Computed values

zinc-blende AlP, holes by r2SCAN+SOC => Seebeck coefficient S at T = 600 K and doping concentration 1e+18 cm⁻³ 688 μV/K, Seebeck coefficient S at T = 600 K and doping concentration 1e+19 cm⁻³ 490 μV/K, Seebeck coefficient S at T = 600 K and doping concentration 1e+20 cm⁻³ 295 μV/K, Seebeck coefficient S at T = 600 K and doping concentration 1e+21 cm⁻³ 119 μV/K
corundum Al₂O₃, diffusion of interstitial Cu, charge state +1 by HSE06 (remark: this method missed its lab check) => hopping barrier within the (0 0 1) plane 1.87 eV
ZnAl2VO6 [C2/c] by r2SCAN+U shifted to the HSE06 gap => refractive index extrapolated to infinite wavelength 1.89, high-frequency dielectric constant ε∞ 3.56, index of refraction at 589 nm 1.93, double refraction at long wavelengths 0.165, optical birefringence at 589 nm 0.195, Abbe number 24
YSeF [#129] by r2SCAN => minimum yttrium–fluorine bond distance d_min 2.46 Å, minimum yttrium–selenium bond distance d_min 2.91 Å
CaBiO3 [R3], at 600 K by r2SCAN => 3rd-order/2nd-order force ratio in percent for thermal displacements with classical statistics 23, four-phonon percentage of the total scattering rate of heat-carrying phonons 11, tunnelling contribution as a percentage of thermal conductivity 30
Zn₂P₂S₆ [#15] by HSE06 => calculated smallest direct band-gap energy Eg,dir 3.77 eV
Ba2TiS4 [Pnma], (100) surface, ending in Ba over 2 S, S, Ti and BaS, from the bulk band edges by r2SCAN+rVV10 => E_vac − E_VBM 5.45 eV
Sc₄Rh₃Ir [#139] by r2SCAN => DOS(EF) (with SOC) 0.27 per eV per atom, binding energy per atom relative to free atoms (SOC included) 5.86 eV atom⁻¹
WCoSi [#62] by r2SCAN => incompressibility 274 GPa
YFeCo₂ [#166] by r2SCAN => elastic constant C11 174 GPa, elastic constant C12 109 GPa, elastic constant C13 87.8 GPa, elastic constant C33 229 GPa, elastic constant C44 53.5 GPa, elastic constant C14 11.6 GPa
Ca₂LaIrO₆ [#14] by r2SCAN => elastic constant C44 42.9 GPa, elastic constant C55 43.8 GPa, elastic constant C66 62.9 GPa, elastic constant C15 0.6 GPa, elastic constant C25 17.3 GPa, elastic constant C35 -9.0 GPa
HfTa₃C₄ [#221] by r2SCAN => TCR at 300 K 0.40 % per K, specific electrical resistance at 77 K 3.2 micro-ohm cm, resistivity of a 8 nm nanowire along the most favorable of the three axes at 300 K 26 micro-ohm cm, current-weighted electron mean free path at 300 K 4.5 nm, Drude scattering time τ at 300 K 4.5 fs, electronic thermal conductivity LσT at 300 K (Wiedemann–Franz) 37 W/m-K
LiSnAs [#166] by N12 => GH 25.13 GPa, Young's modulus (Voigt–Reuss–Hill average) 61.98 GPa, stiffness matrix element C11 80.17 GPa, stiffness matrix element C12 33.19 GPa, stiffness matrix element C13 21.43 GPa
TaCo5 [Cmmm] by r2SCAN => 5d-projected electron count per Ta site in the occupied bands 4.2, Ta 5d-band center vs. EF (occupied states) -3.50 eV, 3d-projected electron count per Co site in the occupied bands 7.8, Co 3d-band center vs. EF (occupied states) -2.64 eV
Sc₅TiRh₆ [#65] by r2SCAN => imaginary part of the interband dielectric function at 3 eV 9.0, imaginary part of the interband dielectric function at 5 eV 14
Mg2Co5GeB2 [P4/mbm] by r2SCAN => theoretical density 6.89 g cm⁻³, decomposition energy ΔEd (compound minus competing phases) 25 meV per atom, cohesive energy 4.53 eV atom⁻¹, N(EF) 0.26 per eV per atom
K₅AsS₄F₂ [#38] by r2SCAN+rVV10 shifted to the HSE06 gap => direct absorption onset at α = 1 μm⁻¹ 3.53 eV, calculated absorption edge offset above Eg 0.35 eV, direct absorption onset at α = 10 μm⁻¹ 4.22 eV, 589 nm absorption coefficient due to k-conserving transitions 0.00 per μm, limiting efficiency of a 0.5-micrometre-thick solar cell based on the direct absorption spectrum 1.3 %
InSe(0001) [P6₃/mmc]/BeTe(111)B by r2SCAN+rVV10 => separation work 0.432 J m⁻², shortest interfacial contact distance 2.26 Å, interface dipole potential -1.02 eV
BaCaMgAsP [#36], Mg vacancy, in the growth that favours it most by r2SCAN+rVV10 with HSE06 band edges (remark: further charges may be stable) => formation energy with the Fermi level at midgap 1.36 eV
ordered Mg₀.₇₅Zn₀.₂₅Te [#1] by r2SCAN+rVV10 => calculated bandgap energy 2.68 eV
Li₃AsSe₃S [#8], on the lattice of Li3SbSe3S by HSE06 => calculated bandgap energy 2.47 eV
YScTi₂Ge₂ [#99] by r2SCAN => normalized volume derivative of the magnetic moment, (V/M)(dM/dV) 0.46, bulk modulus under hydrostatic loading 96.6 GPa
CaLaAsSe [R3m], at 300 K by r2SCAN+rVV10 => frequency at which the normalised accumulated lattice thermal conductivity reaches 50% 66 cm⁻¹, frequency at which the normalised accumulated lattice thermal conductivity reaches 90% 122 cm⁻¹
Cs₂IrOCl₅ [#63] by r2SCAN+rVV10 => size of the O NMR quadrupolar coupling CQ 0.704 MHz